Calculated properties

Co2TeSeBr2 [Pmm2] by r²SCAN+rVV10 => DOS at the Fermi level (SOC included) 0.16 per eV per atom
K3LiOs2O9 [P63/mmc] by r2SCAN => DOS at the Fermi level (SOC included) 0.31 per eV per atom, cohesive energy per atom with spin-orbit coupling (SOC) 4.58 eV/atom